## tetragonal Mg30 Nb1 Ni1 O32 [P4/mmm, no. 123]
DFT-HSE06 results
max abs(m) in Ni atomic spheres: 1.71 μB
max abs(m) in Nb atomic spheres: 1.44 μB

## LiY2FeO6 [R-3]
DFT-HSE06 results
max abs(m) in Fe atomic spheres: 2.66 μB